Computed values

Ca2BaSe3 (P-3m1), (10-12) surface, Ca2BaSe3-terminated, with Ca2BaSe3 beneath, from the bulk band edges
functional: r2SCAN+rVV10
E_vac − E_CBM: 2.5 eV

Al4GaN2As3 (R3m), (11-20) surface, 5.5 Å film
functional: HISS
remark: doubtful: the cells may differ in a second way, such as a distortion that only some of them made, so their differences needn't come from the stated change
E_vac − E_CBM: 4.3 eV

potassium lanthanum sulfide (KLaS2) (R-3m), (11-20) surface, 6.4 Å film
functional: HSE06
E_vac − E_CBM: 1.9 eV

SrRuTaO6 (P312), (0001) surface, ending in half a plane of Sr over 3 O, from the bulk band edges
functional: r2SCAN
E_vac − E_CBM: 2.6 eV

Cs5F4Cl (C2/m), (100) surface, 12.5 Å film
functional: LDA
E_vac − E_CBM: 0.9 eV

lanthanum niobate (LaNbO4) (I41/a), (112) surface, O-terminated, with 2 O beneath, from the bulk band edges
functional: r2SCAN
E_vac − E_CBM: 2.7 eV

gallium phosphide (GaP) (P42/mnm), (100) surface, 13.3 Å film
functional: revTPSS
E_vac − E_CBM: 3.9 eV
experiment: GaP (F-43m): surface electron affinity = 3.4 eV ((100) face, cleaned and annealed surface, UV photoemission)

Ca4MgSe5 (R-3m), (10-110) surface, ending in Ca4MgSe5 over Ca4MgSe5, from the bulk band edges
functional: HSE06
E_vac − E_CBM: 2.2 eV

BaMg2As2 (I4/mmm), (100) surface, 17.2 Å film
functional: HISS+SOC
E_vac − E_CBM: 3.2 eV

SnCoLi2S4 (Pc), (011) surface, terminated by Li0.5S (out of LiS), with CoS beneath, from the bulk band edges
functional: HSE06
E_vac − E_CBM: 3.6 eV

Co2CaF6 (P-31m), (11-20) surface, terminated by 2 F, with F beneath, from the bulk band edges
functional: r2SCAN+U
E_vac − E_CBM: 3.2 eV

PtCa4O6 (R-3c), (11-20) surface, Ca2O2-terminated, with Ca beneath, from the bulk band edges
functional: HSE06
E_vac − E_CBM: 0.6 eV

Ga2Ag2Te3S (C2), (110) surface, Ag-terminated, with Te beneath, from the bulk band edges
functional: HSE06
E_vac − E_CBM: 4.1 eV

tetragonal magnesium orthotitanate, (001) surface, terminated by a half-occupied layer of Mg, with O beneath, from the bulk band edges
functional: r2SCAN
E_vac − E_CBM: 2.5 eV

AlGaBAs3 (Cm), (010) surface, 3.8 Å film
functional: sX-LDA
E_vac − E_CBM: 3.8 eV

mercury sulfide (HgS) (P42/mnm), (101) surface, 14.4 Å film
functional: BLYP
E_vac − E_CBM: 3.7 eV